Simulation summary

* Mg23Sb3N3 (P4mm): DFT (r2SCAN) magnetic moment 0.00 μB per formula unit
* AlCoRhNi (Pmmm): DFT-PBEsol (remark: another spin order may be lower) magnetic moment 2.05 μB per formula unit
* CdAs2O6 (P-31m): r2SCANh magnetic moment 0.00 μB per formula unit
* hexagonal Ca₂Rh₁₂As₇ (P6̄): r2SCAN+rVV10 magnetic moment 0.00 μB per formula unit
* rhombohedral AlVO₃ (R3̄): r2SCAN+U magnetic moment 0.00 μB per formula unit
* W2AlSi3 (P4mm): DFT (r2SCAN) magnetic moment 0.00 μB per formula unit
* trigonal PdAuSb₂ (P3̄m1): DFT (r2SCAN) magnetic moment 0.00 μB per formula unit
* ThRu2P2 (P3221): DFT (r2SCAN) magnetic moment 0.00 μB per formula unit
* monoclinic LaGaTe₂ (P2₁/m): DFT (r2SCAN) magnetic moment 0.00 μB per formula unit
* Na6LaSb3 (R-3m): DFT (r2SCAN) magnetic moment 0.00 μB per formula unit
* Ag2CdGeO4 (I-4): DFT (r2SCAN) magnetic moment 0.00 μB per formula unit
* tetragonal ZrCoNi₆ (P4/mmm): DFT (r2SCAN) (remark: another spin order may be lower) magnetic moment 3.98 μB per formula unit
* tetragonal Ba₄ZrTi₃O₁₂ (I4mm): DFT (r2SCAN) magnetic moment 0.00 μB per formula unit
* monoclinic K₂InCoO₄ (Cm): HLE17 magnetic moment 0.00 μB per formula unit
* orthorhombic Ca₂Ru₂O₇ (Ima2): DFT (r2SCAN) magnetic moment 0.00 μB per formula unit
* L11 CuNi (R3̄m): DFT (LDA) (remark: doubtful) magnetic moment 0.00 μB per formula unit
* tetragonal Nb₅VMo₄ (P4/mmm): DFT (r2SCAN) magnetic moment 0.00 μB per formula unit
* Rh4Co (C2/m): r2SCAN-L (remark: another spin order may be lower) magnetic moment 2.34 μB per formula unit
* tetragonal Zr₂MnCoIr₂Al₂ (P4̄m2): DFT (r2SCAN) magnetic moment 2.09 μB per formula unit
* tetragonal ErCrCoSi₂ (P4/nmm): DFT-PBEsol (remark: 4f moments left out) magnetic moment 0.00 μB per formula unit
* hexagonal LaCu₃ (P6₃/mmc): DFT (r2SCAN) magnetic moment 0.00 μB per formula unit
* hexagonal Hf₆CoAl₂ (P6̄2m): DFT (r2SCAN) magnetic moment 0.00 μB per formula unit
* orthorhombic TlCu₂Se₂S (Cmc2₁): DFT (r2SCAN) magnetic moment 0.00 μB per formula unit
* rhombohedral HoThSe₂ (R3̄m): DFT (r2SCAN) (remark: 4f moments left out) magnetic moment 0.00 μB per formula unit